1. In2GaAlSb4 in Amm2: vdW-DF-C09 cell volume (16 atoms) 515.6 Å³
2. niobium gallium carbide (Nb<sub>2</sub>GaC) in R-3m, no. 166: DFT-HSE06 unit-cell volume (hexagonal axes, 12 atoms) 173.6 Å³
3. TiGeO<sub>4</sub> in Cmmm, no. 65: RPBE conventional cell volume 126.0 Å³, number of formula units Z 2, volume per atom 10.50 Å³
4. ZnAl<sub>2</sub>SiN<sub>4</sub> in I-42m, no. 121: DFT-r2SCAN unit cell volume 165.1 Å³, number of formula units Z 2
5. LaMgGa<sub>3</sub> in I-4m2, no. 119: DFT-r2SCAN unit cell volume (10 atoms) 211.9 Å³
6. C8N2F4 in P212121: r2SCAN+rVV10 unit cell volume (56 atoms) 701.7 Å³
7. Pd<sub>3</sub>P in Pnma, no. 62: DFT-PBEsol cell volume V (Z = 4) 229.0 Å³
8. La<sub>2</sub>CaTiO<sub>6</sub> in R-3, no. 148: MS0 cell volume (hexagonal axes) 413.1 Å³, number of formula units Z 3